DFT results

[DFT-r2SCAN] hexagonal intermetallic SrNi2Al9 (No. 191): a-axis lattice constant = 7.867 angstrom, lattice constant c = 3.918 angstrom
[DFT-r2SCAN] tetragonal zinc platinum oxide Zn2PtO4 (No. 95): average frequency weighted by the Zn partial VDOS = 182 cm-1, average frequency weighted by the Pt partial VDOS = 205 cm-1, average frequency weighted by the O partial VDOS = 478 cm-1
[DFT-r2SCAN] YZnAsO (P4/nmm), neutral As vacancy, As-rich: formation energy before relaxation = 2.93 eV, change in net magnetic moment = 1 Bohr magnetons
[PET-OMat-S (machine-learned potential)] tetragonal intermetallic SrAu4Bi4 (No. 87) (remark: without LO-TO splitting): top zone-centre optical mode = 135 cm-1
[DFT-r2SCAN] tetragonal intermetallic WPd6Ag (No. 123): 5d-projected local density of states at the Fermi level per eV per tungsten atom = 0.73, 4d-projected local density of states at the Fermi level per eV per palladium atom = 0.21, 4d-projected local density of states at the Fermi level per eV per silver atom = 0.13
[HISS] Mo2RuCu (P4mm), (110) surface, 4.5 Å film: work function = 4.68 eV
[DFT-r2SCAN] tetragonal intermetallic TaCoAu (No. 107): E_form = -0.10 eV/atom
[r2SCAN and r2SCAN+rVV10] C14H8N2O6U (P-1): static ε_r = 5.2
[HSE06 + spin-orbit coupling] Ba2MgBi2 (Cmc21): a-axis Seebeck coefficient α_a (undoped, T = 600 K) = -108 μV/K, a-axis Seebeck coefficient α_a (undoped, T = 900 K) = -104 μV/K, Seebeck coefficient S_b of the undoped material at 600 K = -124 μV/K, Seebeck coefficient S_b of the undoped material at 900 K = 13 μV/K
[DFT-r2SCAN] LaTeSe2O (P4/nmm): bulk modulus K = 64 GPa
[r2SCAN+rVV10] rhombohedral GeP2S6 (No. 146): bulk modulus K = 28 GPa
[DFT-r2SCAN] orthorhombic barium molybdenum oxide Ba2MoO5 (No. 33), for T = 300 K: cubic force at classical thermal amplitudes (% of harmonic) = 16, percentage contribution of four-phonon processes to the scattering of heat-carrying phonons = 7, coherence contribution to lattice thermal conductivity in percent = 27
[DFT-r2SCAN] hexagonal intermetallic Y3AgAu2In3 (No. 189): DOS at E_F with SOC = 0.33 per eV per atom
[r2SCAN with HSE06 band edges] gallium arsenide GaAs, Cd_Ga defect, at the defect's most favorable μ limit: ΔE_f(q = 0) with the Fermi energy at the VBM = 0.98 eV, ΔE_f(q = -1) with the Fermi energy at the VBM = 1.01 eV
[DFT-r2SCAN] monoclinic cesium rubidium rhenium oxide Cs3RbRe2O8 (No. 12): E_form = -1.93 eV/atom
[DFT-PBEsol] YLuTaAsO8 (I-4m2): lowest Γ-point phonon frequency excluding acoustic modes (imaginary reported as negative) = 76.29 cm-1, average electronic part of the relative permittivity = 3.840, long-wavelength refractive index n_∞ averaged over polarisation directions = 1.960, birefringence Δn (n_e − n_o) = 0.163